Crystal & Symmetry & Case & Method & Remark & Result \\
\hline
BaAgInGa2 & Imm2, No. 44 & - & r2SCAN & - & lattice constant a 4.581 Å; lattice constant b 4.582 Å; lattice constant c 11.73 Å; density 6.737 g/cm³; mean distance to the nearest neighbour 2.879 Å \\
ordered LaNi2Ge1.5Si0.5 & P-4m2, No. 115 & - & r2SCAN & - & shear modulus 54.9 GPa; Young's modulus 143 GPa; Poisson ratio 0.31; density 7.49 g/cm³; hydrostatic bulk modulus 123 GPa; universal anisotropy index 0.55 \\
C20H11NO2 & C2/c & - & r2SCAN+rVV10 shifted to the HSE06 gap & - & calculated onset above band gap 0.10 eV; onset of direct absorption at 10 per μm 2.82 eV; direct absorption at 589 nm 0.00 per μm; efficiency of an ideal solar cell 0.5 μm thick by direct absorption 6.4 % \\
AlMoO3 & P21/m & - & HSE06 with independent particles, at long wavelengths & - & long-wave birefringence by independent particles on HSE06's bands 0.149; long-wave refractive index by independent particles on HSE06's bands 1.98 \\
AuNiO2 & R-3m, No. 166 & - & HSE06 & - & density of states within about 0.4 eV of the Fermi level 0.222 states/eV per atom; spin polarisation near the Fermi level 65.91 %; largest spin moment on one atom 1.225 μB \\
Nb3SnO8 & P2, No. 3 & - & PBEsol+DMFT & - & largest lasting moment of a d shell in the paramagnet 0.494 μB; largest instantaneous moment of a d shell 1.445 μB; mass enhancement of the quasiparticles 1.497 \\
Sr2TiO(PO4)2 & Cc, No. 9 & - & r2SCAN & - & elastic constant (C46) 0.6 GPa \\
Y2RhIr & P4/mmm, No. 123 & - & r2SCAN & - & shear modulus 35.4 GPa; Young's modulus 97.2 GPa; Poisson ratio 0.37; density 9.86 g/cm³; hydrostatic bulk modulus 128 GPa; universal anisotropy index 0.71 \\
Ti3Nb13 & Amm2, No. 38 & - & r2SCAN & - & nearest neighbours (Ti–Nb) 2.82 Å; nearest neighbours (Nb–Nb) 2.83 Å \\
AcRuAsH & P4/nmm, No. 129 & - & r2SCAN & - & nearest neighbours (Ru–As) 2.46 Å; nearest neighbours (Ac–H) 2.58 Å \\
CoTe5 & P2/m, No. 10 & at 2 GPa & PBEsol & without LO-TO splitting & highest zone-center phonon 245 cm⁻¹ \\
IrPd3In4 & P4/mmm, No. 123 & - & r2SCAN & - & calculated band gap with spin-orbit coupling 0.00 eV \\